First-principles data

According to r2SCAN, Rh₂B (#194) has a mass density of 10.43 g/cm3, a cohesive energy E_c of 5.94 eV/atom and a DOS(E_F) of 0.781 per eV per atom.
At the r2SCAN level, the (001) facet of KBiP₂S₆ (#4) shows a surface energy per unit area of 0.19 J m-2.
According to r2SCAN, Ca₈MgAu₂ (#12) has a bulk modulus B of 26 GPa.
According to r2SCAN+rVV10, HfSbSe₄ (#12) has an elastic tensor component C11 of 34.4 GPa, an elastic tensor component C12 of 16.4 GPa, an elastic tensor component C13 of 24.9 GPa, an elastic tensor component C22 of 98.1 GPa, an elastic tensor component C23 of 23.3 GPa and an elastic tensor component C33 of 85.0 GPa.